crystal & space group & method & result \\
\hline
P2TeS6 & R3 & r²SCAN+rVV10 & minimum phosphorus–sulfur bond distance d$_{min}$ 2.03 Å; minimum tellurium–sulfur bond distance d$_{min}$ 2.69 Å \\
C$_{14}$H$_{28}$Co$_{3}$N$_{6}$O$_{20}$P$_{4}$ & P$\bar{1}$, No. 2 & r²SCAN+rVV10 & minimum hydrogen–oxygen bond distance d$_{min}$ 0.98 Å; minimum nitrogen–hydrogen bond distance d$_{min}$ 1.03 Å; minimum hydrogen–carbon bond distance d$_{min}$ 1.07 Å; minimum carbon–oxygen bond distance d$_{min}$ 1.26 Å; minimum nitrogen–carbon bond distance d$_{min}$ 1.33 Å; minimum phosphorus–oxygen bond distance d$_{min}$ 1.50 Å \\
VBaSe$_{3}$ & Cmc2$_{1}$, No. 36 & r²SCAN+rVV10 & minimum vanadium–selenium bond distance d$_{min}$ 2.28 Å; minimum barium–selenium bond distance d$_{min}$ 3.43 Å \\
GdCeO$_{2}$Br$_{2}$ & P4mm, No. 99 & r²SCAN+rVV10 & minimum gadolinium–oxygen bond distance d$_{min}$ 2.28 Å; minimum cerium–oxygen bond distance d$_{min}$ 2.34 Å; minimum cerium–bromine bond distance d$_{min}$ 3.21 Å; minimum gadolinium–bromine bond distance d$_{min}$ 3.22 Å \\
Bi$_{2}$LuLiK$_{2}$ & Ibam, No. 72 & r²SCAN+rVV10 & minimum lutetium–bismuth bond distance d$_{min}$ 3.01 Å; minimum lithium–bismuth bond distance d$_{min}$ 3.04 Å; minimum potassium–bismuth bond distance d$_{min}$ 3.60 Å \\
CeK$_{2}$Se$_{3}$ & C2/m, No. 12 & r²SCAN+rVV10 & minimum cerium–selenium bond distance d$_{min}$ 2.87 Å; minimum potassium–selenium bond distance d$_{min}$ 3.15 Å \\
Zn$_{17}$Tm$_{2}$ & P6$_{3}$/mmc, No. 194 & DFT-r2SCAN & closest Zn–Zn contact distance 2.50 Å; minimum thulium–zinc bond distance d$_{min}$ 3.01 Å \\
MoHfO$_{4}$ & C2/m, No. 12 & r²SCAN+U & minimum molybdenum–oxygen bond distance d$_{min}$ 2.00 Å; minimum hafnium–oxygen bond distance d$_{min}$ 2.08 Å \\
Zn$_{4}$Rh$_{4}$Sr$_{3}$ & I$\bar{4}$3m, No. 217 & DFT-r2SCAN & minimum rhodium–zinc bond distance d$_{min}$ 2.45 Å; minimum strontium–zinc bond distance d$_{min}$ 3.18 Å \\
AuPtPdTi & I$\bar{4}$m2, No. 119 & DFT-r2SCAN & minimum palladium–gold bond distance d$_{min}$ 2.79 Å; minimum titanium–palladium bond distance d$_{min}$ 2.79 Å; minimum titanium–platinum bond distance d$_{min}$ 2.79 Å \\
NiMnZrSi$_{2}$ & I$\bar{4}$m2, No. 119 & DFT-r2SCAN & closest Si–Si contact distance 2.31 Å; minimum manganese–silicon bond distance d$_{min}$ 2.33 Å; minimum nickel–silicon bond distance d$_{min}$ 2.33 Å; minimum zirconium–silicon bond distance d$_{min}$ 2.89 Å \\
CdNi$_{4}$Ho & F$\bar{4}$3m, No. 216 & DFT-r2SCAN & closest Ni–Ni contact distance 2.43 Å; minimum nickel–cadmium bond distance d$_{min}$ 2.87 Å; minimum holmium–nickel bond distance d$_{min}$ 2.88 Å \\